## S₂TlYb in R3̄m
r²SCAN results
vibrational entropy at 50 K: 33.6 J/(mol K)
vibrational entropy at 100 K: 72.8 J/(mol K)
vibrational entropy at 200 K: 129.2 J/(mol K)
vibrational entropy at 298 K: 166.4 J/(mol K)
vibrational entropy at 600 K: 234.4 J/(mol K)
vibrational entropy at 1000 K: 285.2 J/(mol K)

## CoGeMn₄ in Cmmm
PBEsol+DMFT results
Sommerfeld parameter γ: 72.42 mJ/(mol K²)

## MnO₈V₃ in Cm
r²SCAN+U results
energy above the hull (EAH): 47 meV per atom
Fermi-level density of states: 0.11 per eV per atom
unrenormalized Sommerfeld coefficient γ_0: 3.2 mJ/(mol K²)
density: 4.03 g/cm³

## Zr5AgGe3 in P63/mcm
r²SCAN results
energy above the hull (EAH): 100 meV per atom
E_coh: 5.45 eV per atom
Fermi-level density of states: 0.38 per eV per atom
unrenormalized Sommerfeld coefficient γ_0: 8.19 mJ/(mol K²)
density: 7.49 g/cm³

## Ag₆CaSr₂ in P6/mmm
r²SCAN results
energy above the hull (EAH): 30 meV per atom
E_coh: 2.80 eV per atom
Fermi-level density of states: 0.37 per eV per atom
unrenormalized Sommerfeld coefficient γ_0: 7.74 mJ/(mol K²)
density: 6.25 g/cm³

## Sn₃Ti₅ in P6₃/mcm
r²SCAN, harmonic, at constant volume results
C_V(298 K) from r2SCAN harmonic phonons: 185.6 J/(mol K)

## Ni₂S₆V in C2/m
PBEsol+DMFT results
Sommerfeld parameter γ: 22.338 mJ/(mol K²)

## CCrSi₂TcY₂ in Cm
r²SCAN results
energy above the hull (EAH): 12 meV per atom
E_coh: 5.66 eV per atom
Fermi-level density of states: 0.51 per eV per atom
unrenormalized Sommerfeld coefficient γ_0: 8.40 mJ/(mol K²)
density: 5.62 g/cm³

## Ti2Ni2PdPtAl2 in P-4m2
r²SCAN results
energy above the hull (EAH): 50 meV per atom
E_coh: 5.21 eV per atom
Fermi-level density of states: 0.81 per eV per atom
unrenormalized Sommerfeld coefficient γ_0: 15.28 mJ/(mol K²)
density: 8.51 g/cm³
E_form (SOC): -0.748 eV per atom

## SiAsTe3 in R-3
r²SCAN+rVV10 results
constant-volume heat capacity at 50 K: 58.5 J/(mol K)
constant-volume heat capacity at 100 K: 90.0 J/(mol K)
constant-volume heat capacity at 200 K: 110.5 J/(mol K)
constant-volume heat capacity at 298 K: 117.5 J/(mol K)
constant-volume heat capacity at 600 K: 122.5 J/(mol K)
constant-volume heat capacity at 1000 K: 124.0 J/(mol K)

## AgF₆Ni₃O₂ in P3̄m1
r²SCAN+U results
energy above the hull (EAH): 218 meV per atom
Fermi-level density of states: 0.22 per eV per atom
unrenormalized Sommerfeld coefficient γ_0: 6.4 mJ/(mol K²)
density: 4.77 g/cm³

## Gd₂O₃ in R3̄c
r²SCAN results
vibrational entropy at 50 K: 10.5 J/(mol K)
vibrational entropy at 100 K: 34.5 J/(mol K)
vibrational entropy at 200 K: 83.0 J/(mol K)
vibrational entropy at 298 K: 121.5 J/(mol K)
vibrational entropy at 600 K: 201.0 J/(mol K)
vibrational entropy at 1000 K: 263.0 J/(mol K)
experimental value: Gd2O3 (Ia-3): standard entropy 150.72 J/(mol K) (298 K)